Simulation summary

Cd3Ga2GeO8 in Cm by SevenNet-0 (machine-learned potential) → unit-cell volume (28 atoms) 356.0 Å³
Sc2PbSnO6 in Pmm2 by SevenNet-l3i5 (machine-learned potential) → unit-cell volume (Z = 1) 160.2 Å³, volume per atom 16.02 Å³
anatase titania by r²SCAN+U+rVV10 → unit-cell volume 136.7 Å³, number of atoms in the cell 12
tetragonal Zn2CdMg2S5 in I-4m2 by DFT (PBEsol) → unit-cell volume 431.9 Å³, number of formula units Z 2, volume per atom 21.60 Å³
trigonal HfWZrC3 in P3m1 by PET-OMAD-S (machine-learned potential) → unit-cell volume (6 atoms) 69.38 Å³
Rb2Mn3Se4 in Cm by DFT (r2SCAN) → unit-cell volume (18 atoms) 494.5 Å³
Rb2CuNbOTe3 in P21/c by DFT (r2SCAN) → unit-cell volume 1080 Å³, number of formula units Z 4
tetragonal HgGe2S4 in I4/m by r²SCAN+rVV10 → unit-cell volume (Z = 2) 374.8 Å³
monoclinic WCaSr2O6 by r²SCAN+D3 → unit-cell volume (20 atoms) 274.4 Å³
CuBe2GaTe4 in I-42m by HSE06+D3 → unit-cell volume (Z = 2) 378.7 Å³
monoclinic Cd2PbSn2S5 in C2/m by hybrid DFT (HSE06) → unit-cell volume 469.6 Å³, number of formula units Z 2, volume per atom 23.48 Å³
tetragonal Al5Be11Co10 in P4/mmm by DFT (r2SCAN) → unit-cell volume (26 atoms) 246.5 Å³, volume per atom 9.480 Å³
cubic In4SbAs3 in P-43m by RPBE+D3 → unit-cell volume 247.7 Å³, number of formula units Z 1
monoclinic Mo4W in C2/m by EAM (force field) → unit-cell volume 157.2 Å³, number of formula units Z 2
KBaTiNbO6 in F-43m by DFT (PBEsol) → unit-cell volume (Z = 4) 504.0 Å³
cubic PbO (lead monoxide) in Fm-3m by DFT (r2SCAN) → unit-cell volume (8 atoms) 142.0 Å³